AlRhCl6 (C2)
functional: r²SCAN+rVV10
electron effective mass at 4° from [101]: 2.2 m₀
electron effective mass along the b axis: 5.5 m₀
electron effective mass at 6° from [10−1]: 22 m₀

CaCu2S2 (I41/amd)
functional: DFT-r2SCAN
mn* parallel to the (001) plane: 0.30 m₀
electron m* (∥ c): 0.47 m₀